Calculated properties

## Ca2AgSbS4 in Cmmm
r2SCAN meta-GGA results
energy relative to the P2/m order: -76.39 meV/atom